First-principles data

TaRu5Si4 (P4/mmm), -1.5% biaxial strain in the (110) plane; PBEsol; minimum optical phonon frequency ω<sub>min</sub> at the Γ point (imaginary modes negative): 40.66 cm^-1
CsRbCu<sub>2</sub>ZrSe<sub>4</sub> (P2); r2SCAN + SOC; SOC-corrected r2SCAN band gap: 2.04 eV